First-principles data

## TiScGe (space group #129)
r²SCAN results
remark: metallic, and in good metals electrons carry most of the heat
B/G ratio: 1.61
longitudinal acoustic velocity: 6.20 km s⁻¹
shear wave velocity: 3.61 km s⁻¹
mean acoustic wave velocity: 4.01 km s⁻¹
Debye temperature: 450 K
amorphous limit of the lattice thermal conductivity: 1.1 W m⁻¹ K⁻¹

## hexagonal lithium potassium sulphate
r²SCAN results
B/G ratio: 1.97
longitudinal acoustic velocity: 5.27 km s⁻¹
shear wave velocity: 2.90 km s⁻¹
mean acoustic wave velocity: 3.23 km s⁻¹
Debye temperature: 399 K
amorphous limit of the lattice thermal conductivity: 1.1 W m⁻¹ K⁻¹

## AgNiSnS4 (space group Imma)
r²SCAN results
remark: metallic, and in good metals electrons carry most of the heat
B/G ratio: 3.68
longitudinal acoustic velocity: 4.67 km s⁻¹
shear wave velocity: 2.09 km s⁻¹
mean acoustic wave velocity: 2.36 km s⁻¹
Debye temperature: 259 K
amorphous limit of the lattice thermal conductivity: 0.67 W m⁻¹ K⁻¹

## Co₆SrO₁₁ (space group #194)
r2SCAN+U results
B/G ratio: 1.80
longitudinal acoustic velocity: 7.58 km s⁻¹
shear wave velocity: 4.28 km s⁻¹
mean acoustic wave velocity: 4.76 km s⁻¹
Debye temperature: 668 K
amorphous limit of the lattice thermal conductivity: 2.0 W m⁻¹ K⁻¹